With r²SCAN+rVV10, we obtain for AlPO₄ (C222₁) a volume of the unit cell of 328.6 Å³, a number of atoms in the cell of 24 and a volume per atom of 13.69 Å³.

With DFT-PBE, we obtain for PbTiO₂Se (P4/mmm) a cell volume of 84.33 Å³, a number of atoms in the cell of 5 and a volume per atom of 16.87 Å³.

With MACE-MPA-0 (machine-learned potential), we obtain for the Au-Pd-Sn compound Au₂PdSn (P-6m2) a unit cell volume of 87.28 Å³ and a number of formula units Z of 1.

Calculations on the silver mercury iodide Ag₂HgI₄ (P-42m) with DFT-PBEsol yield a unit cell volume (7 atoms) of 253.2 Å³.

With DFT-r2SCAN, we obtain for the barium platinum americium oxide Ba₂PtAmO₆ (C2/m) a volume of the unit cell of 593.6 Å³ and a number of atoms in the cell of 40.

With r²SCAN+U, we obtain for the sodium vanadium oxide NaV₃O₈ (P2₁/m) a cell volume of 298.6 Å³ and a number of formula units Z of 2.

Calculations on Zn₅S₃Se₂ (R3m) with PET-OMAD-S (machine-learned potential) yield a unit-cell volume (hexagonal axes, 30 atoms) of 613.3 Å³.

Calculations on RbAsH₄ (C2) with PET-OMat-S (machine-learned potential) (remark: doubtful: it relaxed to a cell whose proportions differ from the given one's by over 8%) yield a volume of the conventional unit cell (Z = 2) of 223.8 Å³.

With DFT (LDA), we obtain for rock-salt ZrN (Fm-3m) a unit cell volume of 91.84 Å³ and a number of formula units Z of 4.

Calculations on the Ca-Pd-Al compound CaPd₃Al₂ (P6/mmm) with SevenNet-0 (machine-learned potential) yield a cell volume V (Z = 1) of 108.6 Å³.

Calculations on the gallium aluminum arsenide GaAl₃As₄ (Cm) with SevenNet-l3i5 (machine-learned potential) yield a volume of the conventional unit cell of 378.4 Å³ and a number of formula units Z of 2.

With DFT-HSE06, we obtain for InAlPSb (P3m1) a volume of the conventional unit cell (4 atoms) of 109.5 Å³.

With PET-OMat-S (machine-learned potential), we obtain for the Ta-Al compound TaAl₂ (P6₂22) a cell volume V (Z = 3) of 151.3 Å³.

Calculations on the Ta-Nb-Mo compound TaNbMo (P3m1) with DFT-PBEsol yield a cell volume of 50.19 Å³ and a number of formula units Z of 1.

With DFT-HSE06, we obtain for Bi3Zn2Ta3O14 (R-3m) a unit cell volume (hexagonal axes) of 846.1 Å³, a number of formula units Z of 3 and a volume per atom of 12.82 Å³.

Calculations on Si₂PNCl₂ (P3) with DFT-r2SCAN yield a volume of the conventional unit cell (Z = 3) of 459.5 Å³ and a volume per atom of 25.53 Å³.

With r²SCAN+U, we obtain for Mg14NiFeO16 (Pmmm) a cell volume V (Z = 1) of 298.9 Å³.

Calculations on the iron nickel silicide FeNiSi (Pnma) with DFT-r2SCAN yield a cell volume of 136.7 Å³ and a number of formula units Z of 4.

Calculations on SiPF (R3m) with r²SCAN+rVV10 yield a unit cell volume (hexagonal axes, Z = 3) of 171.1 Å³.

Calculations on BiOF (P63mc) with SevenNet-l3i5+D3(BJ) (machine-learned potential) yield a cell volume of 82.95 Å³ and a number of atoms in the cell of 6.

With LAK, we obtain for FeSi2 (P4/mmm) a unit-cell volume of 37.09 Å³ and a number of formula units Z of 1.

Calculations on the Ru-Ni-Al compound Ru₃Ni₂Al₅ (P2/m) with DFT-PBEsol yield a unit cell volume of 126.5 Å³, a number of formula units Z of 1 and a volume per atom of 12.65 Å³.

With DFT-r2SCAN, we obtain for the Y-V-Co compound Y₂V₂Co₁₅ (R-3m) a volume of the conventional unit cell (hexagonal axes) of 726.8 Å³ and a number of formula units Z of 3.

Calculations on the beryllium chromium fluoride BeCrF₆ (C2) with r²SCAN+U yield a unit-cell volume of 207.4 Å³ and a number of atoms in the cell of 16.

With PET-OMat-S (machine-learned potential), we obtain for Ni3Cu3Sn2 (Pmm2) a unit cell volume of 108.7 Å³, a number of atoms in the cell of 8 and a volume per atom of 13.58 Å³.

Calculations on Sb2AsS2 (C2/m) with DFT-r2SCAN yield a volume of the conventional unit cell (Z = 4) of 510.6 Å³.

With PBEsol+D3(BJ), we obtain for Rb₂Ca₂AsSb (P4mm) a cell volume V of 207.6 Å³ and a number of formula units Z of 1.

With DFT (LDA), we obtain for the Ru-Pt-Ga compound RuPtGa₂ (Fm-3m) a cell volume of 216.6 Å³ and a number of formula units Z of 4.

With OFR2, we obtain for the Mg-Zr-Sn compound MgZr₂Sn (P4/mmm) a unit cell volume (4 atoms) of 85.03 Å³ and a volume per atom of 21.26 Å³.

Calculations on the titanium sulfide TiS₂ (R-3m) with rev-vdW-DF2 yield a volume of the unit cell (hexagonal axes, Z = 6) of 343.5 Å³.

With DFT (LDA), we obtain for Co₄SiGe₃ (Cm) a volume of the conventional unit cell of 195.1 Å³ and a number of atoms in the cell of 16.

With DFT-HSE06, we obtain for Au₂InAlSSe₃ (P1) a cell volume of 210.0 Å³ and a number of formula units Z of 1.